Simulation summary

According to Meep, on r2SCAN, Os1 Re2 (No. 160) has a wire-grid extinction ratio (ER) at λ = 365 nm of 44.0 dB and a wire-grid polarizer transmittance at 365 nm of 63 %.

At the Meep, on r2SCAN level, Ti1 W3 (No. 225) shows a wire-grid extinction ratio (ER) at λ = 365 nm of 38.7 dB and a wire-grid polarizer transmittance at 365 nm of 63 %.

According to Meep, on r2SCAN, vanadium hemicarbide (V2C) (No. 136) has a wire-grid extinction ratio (ER) at λ = 365 nm of 31.3 dB and a wire-grid polarizer transmittance at 365 nm of 65 %.

At the Meep, on r2SCAN+U with the gap of HSE06 level, Bi2 Ni1 O6 (No. 136) shows a wire-grid extinction ratio (ER) at λ = 365 nm of 9.9 dB and a wire-grid polarizer transmittance at 365 nm of 75 %.

At the Meep, on r2SCAN with the gap of HSE06 level, MoRuGa2Si2 (F222) shows a wire-grid extinction ratio (ER) at λ = 365 nm of 34.5 dB and a wire-grid polarizer transmittance at 365 nm of 63 %.

According to Meep, on r2SCAN, Au4 Sn4 Sr3 (No. 71) has a wire-grid extinction ratio (ER) at λ = 365 nm of 21.1 dB and a wire-grid polarizer transmittance at 365 nm of 64 %.

At the Meep, on r2SCAN level, V12CuGe3 (Pmmm) shows a wire-grid extinction ratio (ER) at λ = 365 nm of 33.1 dB and a wire-grid polarizer transmittance at 365 nm of 67 %.

At the Meep, on r2SCAN level, ScIrTe3 (Pca21) shows a wire-grid extinction ratio (ER) at λ = 365 nm of 29.4 dB and a wire-grid polarizer transmittance at 365 nm of 65 %.